Computed values

AsMn2Pd9 [P4/mmm, No. 123] / DFT-r2SCAN / plasma frequency 3.60 eV / rms Fermi velocity 3.27 ×10⁵ m/s / resistivity times mean free path 14.8 ×10⁻¹⁶ Ω m² / lowest plasma frequency 3.49 eV / highest plasma frequency 3.65 eV / resistivity times mean free path along best axis 14.5 ×10⁻¹⁶ Ω m²